{"compound": "triclinic C6H9Cl3N2O5Sn", "space_group": "P-1", "method": "r2SCAN+rVV10", "mean electron effective mass [electron masses]": 3.30}
{"compound": "film of TbMg (100) on La2Si2O7 (011)", "method": "r2SCAN+rVV10", "shortest distance across [Å]": 2.27, "interface dipole [eV]": 2.98}
{"compound": "monolayer SnSe2 on TaC(100)", "method": "r2SCAN+rVV10 with HSE06 band edges", "remark": "the sheet didn't stay whole; this method failed a lab check: a barrier's change between two contacts, against spectra", "electron barrier [eV]": 0.051, "hole barrier [eV]": 1.384}
{"compound": "rhombohedral Ca4Ce3N8Np", "space_group": "R-3m", "method": "DFT (r2SCAN)", "nearest neighbours (Np–N) [Å]": 2.39, "nearest neighbours (Ce–N) [Å]": 2.41, "nearest neighbours (Ca–N) [Å]": 2.59}
{"compound": "film of CuAl (001) on TiAl3 (001)", "method": "r2SCAN+rVV10", "work of separation [J/m²]": 3.02, "shortest distance across [Å]": 2.35, "contact potential [eV]": 0.11}
{"compound": "ZrNi2Sn", "space_group": "P63/mmc", "system": "(10-10) surface, 11.0 Å film", "method": "DFT-LDA", "work function [eV]": 3.9}
{"compound": "SrRh2As2", "space_group": "I4/mmm", "method": "DFT (r2SCAN)", "highest phonon frequency [cm-1]": 257, "mean phonon frequency [cm-1]": 148, "Debye temperature of the mean phonon frequency [K]": 284, "widest phonon gap [cm-1]": 50, "zero point energy [meV/atom]": 27.6, "isochoric specific heat at 298 K [J/(g K)]": 0.268}
{"compound": "tetragonal Pd8Se", "space_group": "I4/mmm", "method": "DFT (r2SCAN)", "reflectance (450 nm) [%]": 64, "reflectance (550 nm) [%]": 69, "reflectance (633 nm) [%]": 73, "reflectance (650 nm) [%]": 74}